At the r2SCAN level, Fe$_{5}$Mn$_{5}$Si$_{6}$ (Amm2, #38) shows a weight gain in the first step of sulfur uptake of 22.2 %.